Calculated properties

[DFT-LDA] rhombohedral ordered Cd0.5Zn0.5Te (space group R3m): V/N = 29.6 A^3/atom